Computed values

formula; symmetry; system; method; result
Ag5Sn3; #63; -; DFT (r2SCAN); "E_above_hull 115 meV atom⁻¹; cohesive energy E_c 2.90 eV/atom; D(E_F) 0.37 per eV per atom; bare Sommerfeld coefficient 6.88 mJ/(mol K²); density 8.94 g/cc; ΔE_f with SOC 0.117 eV/atom"
MgMn2O4; #57; -; harmonic phonons (r2SCAN+U, with PBEsol+U's Born charges); "high-to-low edge ratio of the lowest vibrational band gap in r2SCAN with a Hubbard U correction (1 if no gap exists) 1; zero-point vibrational energy (ZPVE) calculated with r2SCAN+U 67.7 meV atom⁻¹; vibrational entropy at 298 K (r2SCAN+U) 122.5 J/(mol K); phonon heat capacity at 298 K in the harmonic approximation (r2SCAN+U) 133.0 J/(mol K)"
Zr5Ti3Co2Ag6; I4mm; -; PBEsol+DMFT; linear specific heat coefficient γ 57.76 mJ/(mol K²)
SrY2NiO5; #14; -; PET-OMat, harmonic, at constant volume, on a structure that the potential relaxed and DFT didn't; harmonic phonon heat capacity at 298 K calculated with a machine-learned potential 188.1 J/(mol K)
PdV2Te6; #12; free-standing 2D crystal, 2 ML; PBEsol+DMFT; linear specific heat coefficient γ 62.766 mJ/(mol K²)
FeSn4; P4/mcc; -; PBEsol+DMFT; linear specific heat coefficient γ 6.775 mJ/(mol K²)
Ca2Pd2Au15; #166; -; DFT (r2SCAN); "E_above_hull 41 meV atom⁻¹; cohesive energy E_c 3.63 eV/atom; D(E_F) 0.29 per eV per atom; bare Sommerfeld coefficient 13.1 mJ/(mol K²); density 14.74 g/cc; ΔE_f with SOC -0.290 eV/atom"
TaNbMo14; Cmmm; -; DFT (r2SCAN); "E_above_hull 1 meV atom⁻¹; cohesive energy E_c 5.89 eV/atom; D(E_F) 0.48 per eV per atom; bare Sommerfeld coefficient 18.1 mJ/(mol K²); density 10.56 g/cc; ΔE_f with SOC -0.060 eV/atom"